Calculated properties

formula; space group; functional; remark; magnetic moment [μB/formula unit]
PtHf6C4; C2/m; HSE06; -; 0.00
lanthanum oxybromide; P4/nmm; r2SCAN+D3; -; 0.00
FeNd2CaO6; R-3; PBEsol; another spin order may be lower; 7.79
ZrV2H3; R-3m; r2SCAN; -; 0.00
BiSrI; P4/nmm; PBE; -; 0.00
A-site-ordered perovskite Ru4Cu3SrO12; -; r2SCAN; -; 5.0
Al3CuCo2; P4/mmm; r2SCAN; -; 0.00
UB; Cmcm; r2SCAN; -; 1.77
PdNbO4; I4/mcm; r2SCAN; -; 0.00
A-site-ordered perovskite Mn4Cu3CaO12; -; PBE; -; 9.0
ZnFe2NiN; P4/mmm; HSE06; another spin order may be lower; 5.37
Zn3Hf2; Cmcm; r2SCAN; -; 0.00